First-principles data

r²SCAN gives arsenopyrite-type RuSbTe (at 300 K) an ω at 50% κph accumulation of 66 1/cm and an ω at 90% κph accumulation of 139 1/cm.

r²SCAN+U gives Sr2Co(BO3)2 (C2/m, #12) (at 600 K) an ω at 50% κph accumulation of 72 1/cm and an ω at 90% κph accumulation of 265 1/cm.

r²SCAN+rVV10 gives GaPSe4 (I-4, #82) (at 600 K) an ω at 50% κph accumulation of 37 1/cm and an ω at 90% κph accumulation of 85 1/cm.

r²SCAN+U predicts that CoGeRuO6 (P-31c, #163) (at 300 K) has an ω at 50% κph accumulation of 75 1/cm and an ω at 90% κph accumulation of 197 1/cm.

r²SCAN+rVV10 gives KMgSb (P4/nmm, #129) (at 600 K) an ω at 50% κph accumulation of 51 1/cm and an ω at 90% κph accumulation of 106 1/cm.

r²SCAN predicts that Ac2O3 (P-3m1, #164) (at 300 K) has an ω at 50% κph accumulation of 53 1/cm and an ω at 90% κph accumulation of 233 1/cm.

r²SCAN predicts that Mg3N2 (P63/mmc, #194) (at 300 K) has an ω at 50% κph accumulation of 120 1/cm and an ω at 90% κph accumulation of 330 1/cm.

r²SCAN gives CaPdP2O7 (Imma, #74) (at 600 K) an ω at 50% κph accumulation of 66 1/cm and an ω at 90% κph accumulation of 253 1/cm.

r²SCAN predicts that YNbRh2Bi2 (Pmn21, #31) (at 600 K) has an ω at 50% κph accumulation of 44 1/cm and an ω at 90% κph accumulation of 85 1/cm.

r²SCAN+U gives Sr6Co5O15 (C2, #5) (at 600 K) an ω at 50% κph accumulation of 78 1/cm and an ω at 90% κph accumulation of 357 1/cm.

r²SCAN predicts that La6TeO12 (R-3, #148) (at 600 K) has an ω at 50% κph accumulation of 55 1/cm and an ω at 90% κph accumulation of 136 1/cm.

r²SCAN+rVV10 gives BiAuO3 (Pnma, #62) (at 300 K) an ω at 50% κph accumulation of 45 1/cm and an ω at 90% κph accumulation of 130 1/cm.